VCo (space group Pm-3m) by DFT (PBEsol) => lattice constant a 2.857 Å, density 7.825 g/cm³, mean distance to the nearest neighbour 2.474 Å, shortest distance from V to its first shell of neighbours 2.474 Å, longest distance from V to its first shell of neighbours 2.474 Å
TiNi3Al4 (space group I4/mmm), (100) surface, 3.9 Å film by DFT (PBEsol) => net moment 0.13 μB per atom
LiMnIn2Cl5 (space group Cmc2_1) by r²SCAN+U+rVV10 => hole mass (along c) 0.71 m_e, hole mass (along a) 1.3 m_e, hole mass (along b) 15 m_e
MgAl2O4 spinel (space group Fd-3m), (100) surface, a half layer of Mg termination above 2 O, from the bulk band edges by HSE06 hybrid DFT => surface ionization energy 7.52 eV
MgZn2S3 (space group Imm2), sulfur vacancy, 4d site at (0, 0.17, 0.26) by DD-RSH-CAM => transition level above valence band (+2/0) 2.44 eV, transition level below conduction band (+2/0) 2.08 eV, transition level above valence band (0/-1) 3.90 eV, transition level below conduction band (0/-1) 0.62 eV, transition level above valence band (-1/-2) 4.26 eV, transition level below conduction band (-1/-2) 0.26 eV
Li3(TeO3)(OH) (space group P2_1/m) by r²SCAN+rVV10 and r²SCAN => hole Frohlich coupling 4.34, hole polaron binding 338 meV, mean longitudinal polar phonon 73 meV
SrO2 (space group Cmcm), -1% uniaxial strain along [100] by HSE06 hybrid DFT => theoretical band gap 4.43 eV
Ca2PF (space group Pmmn) by HSE06 hybrid DFT => theoretical band gap 1.89 eV
ordered MgTe0.5Se0.5 (space group I-42d), calculated at 300 K by r²SCAN+rVV10 => cubic forces at classical thermal displacements percent of harmonic 22, four phonon percent of heat carrying phonons scattering 14, tunnelling percent of conductivity 1
W5Nb3 (space group Pm) by DFT (PBEsol) (remark: without LO-TO splitting) => top optical phonon 272 cm⁻¹
BaZnAs2 (space group Cmcm) by r²SCAN+rVV10 => wavelength (dip in reflectance) 690 nm, reflectance (dip in reflectance) 29 %
Bi2GeS4 (space group R-3m) by HSE06 hybrid DFT => electronic permittivity 13.3, refractive index 3.64, birefringence 0.886, reflectance below the gap 0.324, electronic polarisability 32.6 Å³ per formula unit
YSc3 (space group P-6m2) by r2SCAN meta-GGA => colour CIELAB (L*) 79, colour CIELAB (a*) 0.00, colour CIELAB (b*) -2, colour CIELAB (C*) 2
BiRuO4 (space group C2/c), (110) surface, ending in O over Bi, from the bulk band edges by r2SCAN meta-GGA => surface ionization energy 5.43 eV
Na2UPu2S6 (space group C2/m) by r²SCAN+rVV10 => nearest neighbours (U–S) 2.71 Å, nearest neighbours (Pu–S) 2.78 Å, nearest neighbours (Na–S) 2.91 Å
Na4WO5 (space group P-1), (01-2) surface by r2SCAN meta-GGA => surface energy 0.71 J/m²
RuRh2 (space group P-3m1) by DFT (PBEsol) => resistivity at 300 K 6.5 μΩ cm
orthorhombic CaTa2O6, neutral calcium vacancy, calcium-rich environment by r2SCAN meta-GGA => defect formation energy 11.46 eV
NiAl3 (space group Pmmm), -1.6% equibiaxial strain in (010) by EAM (force field) => volume 13.7 Å³ per atom
ZnMnGa4S8 (space group P-4), at 600 K by r2SCAN meta-GGA => lattice thermal conductivity within one 100 nm grain (a) 2.8 W/(m K), lattice thermal conductivity within one 100 nm grain (b) 2.8 W/(m K), lattice thermal conductivity within one 100 nm grain (c) 3.8 W/(m K)
CeMnCo4 (space group F-43m) by r2SCAN meta-GGA => density 8.50 g/cm³, energy above competing phases 82 meV/atom, cohesive energy 4.41 eV/atom, states at Fermi level 1.56 per eV per atom
LaYCo4P4 (space group P4/mmm) by r2SCAN meta-GGA => net moment 0.32 μB per atom
Pm-3n V3Sn(100) on R-3c Al2O3(01-12) by r²SCAN+rVV10 => shortest distance across 2.05 Å, interface dipole 0.79 eV
LaCo (space group R-3m) by r²SCAN+rVV10 => density 6.52 g/cm³